First-principles data

We ran r²SCAN+D3(BJ) on PH2F3 in Cmcm, #63 (remark: doubtful: two programs disagree under rVV10) and found that its unit cell volume is 267.6 Å³ and its number of atoms in the cell is 24. When Sn3TeS3Se2 in P3m1, #156 is calculated with optB88-vdW, the unit cell volume (Z = 1) is 238.5 Å³. When TiGa2 in I41/amd is calculated with r²SCAN+rVV10, the unit cell volume (24 atoms) is 365.8 Å³ and the volume per atom is 15.24 Å³. We ran PET-OMat-S (machine-learned potential) on D022-ordered CrNi3 and found that its unit cell volume (8 atoms) is 87.62 Å³ and its volume per atom is 10.95 Å³. We ran DFT (PBEsol) on Hg2SeTe in R3m, #160 and found that its unit cell volume (hexagonal axes) is 379.7 Å³ and its number of formula units Z is 3. We ran r²SCAN+rVV10 on solid ethanol (C2H6O) in Pc, #7 and found that its unit cell volume (36 atoms) is 273.6 Å³. When CaAg3 in I4/mmm, #139 is calculated with PET-MAD-S 1.6 (machine-learned potential), the unit cell volume is 162.7 Å³ and the number of atoms in the cell is 8. We ran DFT (PBEsol) on Nb4NiPdS8 in P-1, #2 and found that its unit cell volume (Z = 1) is 229.1 Å³. We ran DFT (PBE) on AgCuAl2 in P-3m1, #164 and found that its unit cell volume is 69.43 Å³, its number of atoms in the cell is 4 and its volume per atom is 17.36 Å³. When LaTaO4 in Cmmm is calculated with DFT (r2SCAN), the unit cell volume is 177.5 Å³ and the number of atoms in the cell is 12. When PdSb2O6 in P-31m is calculated with DFT (r2SCAN), the unit cell volume is 110.7 Å³, the number of formula units Z is 1 and the volume per atom is 12.30 Å³. When BiSb5Se2Te7 in Cm is calculated with SevenNet-l3i5+D3(BJ) (machine-learned potential), the unit cell volume (30 atoms) is 919.8 Å³ and the volume per atom is 30.66 Å³. When CuBiIn4 in P4/mmm, #123 is calculated with optPBE-vdW, the unit cell volume is 169.4 Å³, the number of formula units Z is 1 and the volume per atom is 28.23 Å³. We ran rev-vdW-DF2 on CsCl-type YMg and found that its unit cell volume is 53.84 Å³, its number of formula units Z is 1 and its volume per atom is 26.92 Å³. When NbO2F in Imma, #74 is calculated with GAM, the unit cell volume (16 atoms) is 246.7 Å³. We ran DFT (r2SCAN) on WPt2Ge3 in Pmc21, #26 and found that its unit cell volume (Z = 2) is 191.3 Å³ and its volume per atom is 15.94 Å³. We ran PET-MAD-S 1.6 (machine-learned potential) on ReSTe in F-43m, #216 and found that its unit cell volume is 1022 Å³, its number of atoms in the cell is 48 and its volume per atom is 21.30 Å³. When SnSeO5 in C2/c, #15 is calculated with DFT (PBEsol), the unit cell volume is 404.0 Å³ and the number of formula units Z is 4. We ran DFT (r2SCAN) on LuMn2GaGe in I4mm, #107 and found that its unit cell volume is 175.0 Å³, its number of formula units Z is 2 and its volume per atom is 17.50 Å³. We ran DFT (r2SCAN) on Ir6Zn3ZrAl2 in Immm, #71 and found that its unit cell volume is 340.1 Å³, its number of formula units Z is 2 and its volume per atom is 14.17 Å³. We ran DFT (PBEsol) on TiGe3 in I4/mmm, #139 and found that its unit cell volume is 132.1 Å³, its number of atoms in the cell is 8 and its volume per atom is 16.52 Å³. When BaPbNb2O6 in P4/mmm, #123 is calculated with DFT (PBEsol), the unit cell volume is 133.4 Å³ and the number of formula units Z is 1. When CoNiP in P4/nmm, #129 is calculated with DFT (r2SCAN), the unit cell volume (6 atoms) is 63.92 Å³. When Sc3YN in Pm-3m, #221 is calculated with DFT (PBEsol), the unit cell volume (5 atoms) is 95.88 Å³.